Formula & Space group & Functional & Result \\
\hline
monoclinic CoNi$_3$Pd$_4$ & No. 12 & DFT-r2SCAN & average Co Bader charge 0.51 e; average Ni Bader charge 0.25 e; average Pd Bader charge -0.32 e \\
monoclinic Sb$_3$O$_4$F & No. 13 & DFT-r2SCAN & average Sb Bader charge 2.00 e; average O Bader charge -1.29 e; average F Bader charge -0.81 e \\
Ca5V3O13 & P63/m & DFT-r2SCAN & average Ca Bader charge 1.64 e; average V Bader charge 2.23 e; average O Bader charge -1.15 e \\
rhombohedral VPt$_2$Al$_4$ & No. 166 & DFT-r2SCAN & average V Bader charge 0.70 e; average Pt Bader charge -4.14 e; average Al Bader charge 1.89 e \\